First-principles data

Pb2HfTiO6 [Fm-3m] by r2SCAN+rVV10 => electron effective mass m* 0.84 m_0
BaTeO3 [P21/m] by r2SCAN => electron effective mass m* 2.20 m_0
Ta2Ru3Sn2 [R3m] by r2SCAN => electron effective mass m* 0.34 m_0
potassium germyl [Pnma] by r2SCAN => electron effective mass m* 0.90 m_0